a-B₆₇H₃₃ (at.%, density 2.005 g/cm³)
functional: r2SCAN+rVV10
remark: a learned potential made the glass
Young's modulus: 213.945 GPa
average CN: 6.242
average nearest-neighbor bond length: 1.759 angstrom
formation energy: 0.113 eV per atom
pressure: 13.755 GPa